First-principles data

compound; space group; case; functional; remark; result; measured
tetragonal MnGa₃; P4₂/mnm, No. 136; (101) surface; r2SCAN; -; WF 4.37 eV; -
monoclinic Ca₂MnBiO₆; C2/m, No. 12; [010] axis strained by -2.4%, remaining dimensions unchanged; MACE-MPA-0 (machine-learned potential); -; "total energy per atom referenced to zero strain 5.255 meV per atom; uniaxial stress (+ tensile, − compressive) -5.505 GPa"; -
Sc2FeZnC; P4/mmm; -; r2SCAN; metallic, and in good metals electrons carry most of the heat; "Pugh's ratio B/G 1.46; P-wave velocity VP 6.68 km s⁻¹; sound velocity vT (shear mode) 3.99 km s⁻¹; average speed of sound 4.42 km s⁻¹; TD 530 K; theoretical minimum κL 1.3 W/m·K"; -
tetragonal SnO₂; I4̄2d, No. 122; -; HSE06+BSE; -; "EB of the lowest-lying direct exciton 1.139 eV; excitation energy of the lowest-lying bright excitonic state 3.037 eV; n_BSE(589 nm) 1.858"; "SnO2 (P42/mnm): refractive index 2 (at 589 nm); SnO2 (rutile, P42/mnm): exciton binding energy 0.033 eV (single crystal, 1.3 K, Rydberg of series n = 2 to 5, exciton absorption series)"